Compound & Space group & System & Functional & Result & experiment \\
\hline
Li₂Ba₂US₅ & C2/m, #12 & - & r2SCAN & calculated band gap 0.70 eV & - \\
Li₃Ni₄SbO₈ & C2/m, #12 & - & r2SCAN+U & effective density of valence states at 300 K 4e+19 per cm³; distance to the next valence band of its spin 0.02 eV; distance to the valence top of the other spin 0.54 eV & - \\
C₆H₁₅CdN₉O₃ & Cc, #9 & - & r2SCAN+rVV10 & mean Bader charge (Cd) 1.34 e; mean Bader charge (C) 0.47 e; mean Bader charge (O) -1.25 e; mean Bader charge (N) -0.55 e; mean Bader charge (H) 0.30 e & - \\
C₁₁H₆ClMnO₄S & P1̄, #2 & - & r2SCAN+rVV10 & calculated band gap 2.78 eV & - \\
Ag₂AlBSe₄ & I4̄, #82 & - & r2SCAN with HSE06 band edges & p type limit above valence band -0.28 eV; n type limit below conduction band 1.37 eV & - \\
TaPd5 & Cmmm & +2.4% biaxial strain in the (010) plane, other dimensions held & r2SCAN & lowest optical phonon at the zone centre (negative if imaginary) 79.54 cm⁻¹ & - \\
Ba₂ZnAl₂ & Immm, #71 & - & r2SCAN & absorption of a small sphere in water (400 to 700 nm) 18 μm²/μm³; absorption of a small sphere in water (700 to 1350 nm) 6.4 μm²/μm³ & - \\
MnPd₂Ge & Cmcm, #63 & - & MGGAC & net magnetic moment 1.10 μB/atom & MnPd2Ge (L2_1, Fm-3m): saturation moment per atom 0.8 μB (additional phase present) \\